DFT results

| Compound | Symmetry | Method | 3d-projected local density of states at the Fermi level per eV per iron atom | 3d-projected local density of states at the Fermi level per eV per cobalt atom | 4d-projected local density of states at the Fermi level per eV per ruthenium atom | 3p-projected local density of states at the Fermi level per eV per aluminum atom |
|---|---|---|---|---|---|---|
| FeCoRuAl | F-43m | r²SCAN | 0.18 | 1.07 | 0.76 | 0.12 |